According to MACE-MPA-0 (machine-learned potential), neutral v_{Ge} in Ge1 Ni3 Pt1 Si3 (R3, no. 146) (32-atom host supercell, chemical potentials taken from the elemental phases) has an E_form of -0.39 eV.
At the r2SCAN+D3(BJ)+SOC level, neutral v_{Cu} in Ba4 Cu1 Mg2 Rh1 (P-6m2, no. 187) (32-atom host supercell, chemical potentials taken from the elemental phases) (remark: doubtful: it includes the strain energy of another functional's geometry) shows an E_form of 0.33 eV.
According to PET-OMat-S (machine-learned potential), neutral v_{Ni} in Ca1 Ga2 Ni2 (I4/mmm, no. 139) (25-atom host supercell, chemical potentials taken from the elemental phases) has an E_form of 0.89 eV.
According to r2SCAN+D3(BJ)-ATM, neutral v_{As} (site 3 of 6) in Al1 As6 In5 (Pm, no. 6) (24-atom host supercell, chemical potentials taken from the elemental phases) (remark: doubtful: it includes the strain energy of another functional's geometry) has an E_form of 2.85 eV.